| formula | symmetry | functional | result |
|---|---|---|---|
| Ag₂TeO₄ | Pbam, No. 55 | r2SCAN | mean net atomic charge of Ag from Bader analysis 0.71 e; mean net atomic charge of Te from Bader analysis 3.26 e; mean net atomic charge of O from Bader analysis -1.17 e |
| antiperovskite Mn3NiN | Pm-3m | r2SCAN | maximum local moment m_max 3.08 Bohr magnetons; μ0M 0.00 T; magnitude of the spin polarisation P at the Fermi energy 0.00 %; magnetic energy difference ΔE = E_other − EFM (lowest-energy other order) -42 meV per magnetic atom |